DFT results

HSE06 gives Zr2TeSe3 (space group Cc) a calculated direct gap Eg^dir of 0.53 eV, a calculated band gap including spin-orbit coupling of 0.32 eV and a calculated lowest direct energy gap with spin–orbit effects of 0.32 eV.

r2SCAN with HSE06 band edges predicts that interstitial O (O_i) in Hf1 O4 Zr1 (space group Cmmm) (at the chemical potential limit most favorable to the defect) has an energy of formation for net charge 0 with the electron chemical potential at the VBM of 2.53 eV and an energy of formation for net charge -2 with the electron chemical potential at the VBM of 6.74 eV.

r2SCAN+rVV10 gives Al1 Cl1 O1 (space group Pmmn) a monolayer thickness t (top to bottom atomic plane) of 4.99 Å, a relaxation strain of the exfoliated layer of 0.0 %, a bulk layer spacing d of 7.79 Å and a shortest interlayer contact of 3.68 Å.

WC gives Ga1 Hf1 Ni1 Pd1 (space group F-43m) a DOS within ~0.2 eV of EF of 0.639 states/eV per atom and an average vF of 4.017 10⁵ m/s.

r2SCAN+U gives Mn2 O6 Sc1 (space group P-31m) an electric field gradient Vzz at Mn of 0.87 ×10²¹ V/m², an EFG asymmetry parameter η at the Mn site of 0.00, a magnitude of the Mn quadrupole coupling constant of 6.91 MHz, a highest Mn NQR frequency of 2.07 MHz, an electric field gradient Vzz at Sc of -0.98 ×10²¹ V/m² and an EFG asymmetry parameter η at the Sc site of 0.00.

PET-MAD-S 1.6 (machine-learned potential) predicts that CsYSTe (space group R3m) has a lowest ω_opt(Γ) (< 0 if imaginary) of 58.62 1/cm.

r2SCAN+rVV10 gives Br1 Cl1 Pd1 S1 (space group P-1) an electric field gradient Vzz at S of 20.5 ×10²¹ V/m², an EFG asymmetry parameter η at the S site of 0.20, a magnitude of the S quadrupole coupling constant of 34.4 MHz, a highest S NQR frequency of 17.3 MHz, an electric field gradient Vzz at Br of 83.0 ×10²¹ V/m² and an EFG asymmetry parameter η at the Br site of 0.02.

r2SCAN predicts that Mo4Rh3Pt2 (space group C2/m) has a molybdenum 4d occupation number per atom of 5.1, an occupied Mo 4d band centre relative to EF of -2.84 eV, a rhodium 4d occupation number per atom of 8.2, an occupied Rh 4d band centre relative to EF of -3.12 eV, a platinum 5d occupation number per atom of 8.8 and an occupied Pt 5d band centre relative to EF of -4.28 eV.

r2SCAN gives Na3BO3 (space group P21/c) (at 300 K) a frequency ω at which the normalized cumulative κL reaches 50% of 62 1/cm and a frequency ω at which the normalized cumulative κL reaches 90% of 210 1/cm.

r2SCAN predicts that Ca3Pu2ZrN6 (space group C2/m) has an abs(m_spin) on Pu (SOC) of 3.49 μ_B and a total spin magnetization with SOC of 7.70 μB per formula unit.

r2SCAN+rVV10 shifted to the HSE06 gap predicts that I6 Rb2 Ti1 (space group Fm-3m) has a n∞ of 2.33, an electronic part of the relative permittivity (εel) of 5.43, an index of refraction n for 589 nm light of 3.52, an absorption threshold for vertical transitions at α = 1 μm⁻¹ of 1.84 eV, a calculated excess of the optical onset over the energy gap of 0.12 eV and an absorption threshold for vertical transitions at α = 10 μm⁻¹ of 2.12 eV.

HSE06 predicts that the Si-F pair (Si_Hf–F_i) in monoclinic HfO2 (space group P2_1/c) (remark: some electrons of Si_Hf–F_i(-3) may be the host's own; Si_Hf–F_i can rearrange into a lower defect; some electrons of Si_Hf(-2) may be the host's own; F_i can rearrange into a lower defect) has an Eb for EF at the CBM (energy released on pairing) of 0.07 eV.